DFT results

With DFT (r2SCAN), we obtain for CdIn3GeN5 (C2221) a magnetic moment per formula unit of 0.00 μB.
Calculations on orthorhombic B1 O6 Sc3 (Pnma) with hybrid DFT (HSE06) yield a net moment of 0.00 μB/formula unit.
Calculations on C6H4N2O7U (C2) with r²SCAN+rVV10 yield a net moment per formula unit of 0.00 μB.
Calculations on orthorhombic Be1 Br1 I1 (Cmmm) with rev-vdW-DF2 yield a total magnetic moment of 0.00 μB per formula unit.
Calculations on tetragonal Cs2 Cu1 O2 (I4/mmm) with rev-vdW-DF2 (remark: the magnetic order is undecided) yield a magnetic moment per formula unit of 1.0 μB.
With DFT (r2SCAN), we obtain for Gd4Zr3O12 (P-1) a magnetic moment of 0.00 μB per formula unit.
Calculations on ZrBr4 (Cmmm) with r²SCAN+rVV10 yield a total magnetic moment of 0.00 μB per formula unit.
Calculations on CuPtO2 (Pmmm) with DFT (r2SCAN) yield a magnetic moment of 0.00 μB/formula unit.
With DFT (PBEsol), we obtain for tetragonal H1 Rh1 Sc1 (P4/mmm) a total magnetic moment of 0.00 μB per formula unit.
With r²SCAN0, we obtain for trigonal Cs1 F6 Rb1 Te1 (P3) a total spin moment of 0.00 μB/formula unit.
Calculations on monoclinic Ni2 O7 V2 (C2/c) with DFT (r2SCAN) (remark: not the ground state) yield a magnetic moment of 4.00 μB/formula unit.
Calculations on hexagonal As2 Cl2 Sb1 V1 (P-6m2) with PBE+D3(BJ) (remark: another spin order may be lower) yield a net magnetic moment of 0.76 μB/formula unit.
With HSEsol, we obtain for Mo2Ru3Ni (P-6m2) (remark: another spin order may be lower) a magnetic moment of 0.87 μB per formula unit.
With vdW-DF, we obtain for Mg4TiIn (Amm2) (remark: another spin order may be lower) a magnetic moment of 1.62 μB per formula unit.
Calculations on triclinic B1 Bi17 O36 Sc6 (P1) with r²SCANh yield a magnetic moment of 0.00 μB/formula unit.
Calculations on triclinic Na1 Se9 W3 (P1) with r²SCAN+rVV10 yield a magnetic moment per formula unit of 0.00 μB.
Calculations on trigonal Ge2 Ni2 O5 (P-3m1) with DFT (LDA) (remark: another spin order may be lower) yield a total spin moment of 2.17 μB per formula unit.
With DFT (r2SCAN), we obtain for In2AlO4 (P-1) a net magnetic moment of 0.00 μB/formula unit.
Calculations on tetragonal Fe2 Mn1 Pd3 (P4/mmm) with vdW-DF-C09 (remark: not the ground state) yield a magnetic moment per formula unit of 10.66 μB.
Calculations on L12 Fe<sub>3</sub>Ga with HSE03 yield a net magnetic moment of 8.19 μB per formula unit.
With hybrid DFT (HSE06), we obtain for cubic Ir1 Mn3 (Pm-3m) a net moment of 13.34 μB/formula unit.
With DFT (r2SCAN), we obtain for Ca2LuRuO6 (C2/m) a magnetic moment per formula unit of 0.00 μB.
With DFT (r2SCAN), we obtain for monoclinic F5 Mg1 Sb1 (P2<sub>1</sub>/c) a total magnetic moment per formula unit of 0.00 μB.
Calculations on monoclinic As4 Mn4 Na1 Sc1 (C2/m) with DFT (PBE) (remark: another spin order may be lower) yield a total spin moment of 7.49 μB/formula unit.
Calculations on tetragonal Ir1 La2 Ni3 Si4 (P4mm) with DFT (r2SCAN) yield a magnetic moment of 0.00 μB/formula unit.
Calculations on cubic Al3 Th1 (Pm-3m) with DFT (r2SCAN) yield a total magnetic moment per formula unit of 0.00 μB.
Calculations on cubic Ca1 H6 Si1 (F-43m) with r²SCAN+rVV10 yield a magnetic moment of 0.00 μB per formula unit.
With DFT (r2SCAN), we obtain for monoclinic Ba1 Cr1 F7 (P2<sub>1</sub>/c) (remark: the magnetic order is undecided) a total spin moment of 1.00 μB per formula unit.
With DFT (PBEsol), we obtain for hexagonal Cs1 Pt2 (P6/mmm) (remark: the magnetic order is undecided) a total magnetic moment of 0.00 μB per formula unit.
Calculations on DyTiGe (P4/nmm) with DFT (r2SCAN) (remark: 4f moments left out) yield a net magnetic moment of 0.5 μB/formula unit.
Calculations on RaSi (P212121) with DFT (r2SCAN) yield a net moment per formula unit of 0.00 μB.
With r²SCAN+rVV10, we obtain for SrIn2AsP (P-3m1) a M<sub>tot</sub> of 0.00 μB per formula unit.